{"formula": "Cu5S3Se2", "sg": "R3m", "xc": "MACE-MPA-0 (machine-learned potential)", "volume of the conventional unit cell (hexagonal axes) [Å³]": 576.1, "number of atoms in the cell": 30}
{"formula": "WCo7", "sg": "P4/mmm", "xc": "SevenNet-l3i5 (machine-learned potential)", "volume of the conventional unit cell [Å³]": 91.51, "number of formula units Z": 1}
{"formula": "TaPtCuZn", "sg": "F-43m", "xc": "HSE06", "volume of the conventional unit cell (16 atoms) [Å³]": 235.7}
{"formula": "Sc4Zr2Ti3Al19", "sg": "P4/mmm", "xc": "r²SCAN", "volume of the conventional unit cell [Å³]": 478.2, "number of formula units Z": 1}
{"formula": "Ba5Au4", "sg": "Cmce", "xc": "PBEsol", "volume of the conventional unit cell [Å³]": 1221, "number of atoms in the cell": 36}
{"formula": "Ni5Ge", "sg": "Cmmm", "xc": "r²SCAN", "volume of the conventional unit cell [Å³]": 130.6, "number of formula units Z": 2}
{"formula": "La2CoRu", "sg": "P21/m", "xc": "r²SCAN", "volume of the conventional unit cell (Z = 2) [Å³]": 198.5}
{"formula": "Ti2H", "sg": "Pn-3m", "xc": "r²SCAN", "volume of the conventional unit cell [Å³]": 75.48, "number of formula units Z": 2, "volume per atom [Å³]": 12.58}